Al₂AuSc in P4/mmm / r2SCAN meta-GGA / DOS at E_F with SOC 0.34 per eV per atom
beta-dimolybdenum nitride / r2SCAN meta-GGA (remark: has imaginary modes) / minimum phonon frequency (negative if imaginary) -56 cm⁻¹ / upper limit of the phonon spectrum 630 cm⁻¹
AsBaBiO₆Sr in R3 / HSE06 hybrid DFT / calculated E_g 2.83 eV
zinc hexafluorozirconate (ZnZrF₆) in R-3 / DFT (PBEsol) (remark: doubtful) / mean atomic volume 16.2 A^3/atom
AgCo₂Zr₂ in P4/mbm / r2SCAN meta-GGA / product of resistivity and electron mean free path along the least favourable axis 19.5 ×10⁻¹⁶ Ω m²
Cu₃F₁₂NpRb₂ in C2 / r2SCAN+rVV10 / E_f -2.70 eV atom⁻¹
BaMgTe₂ in Pnma, lanthanum at the barium position / DD-RSH-CAM / (1+/0) thermodynamic transition level above the valence band edge 2.22 eV / (1+/0) thermodynamic transition level below the conduction band edge 0.06 eV
Ta(110) on a ZnO₂H₂(001) substrate / r2SCAN+rVV10 with HSE06 band edges (remark: this method failed a lab check: a barrier's change between two metals on one substrate) / n-type Schottky barrier height 0.998 eV / p-type Schottky barrier height 3.93 eV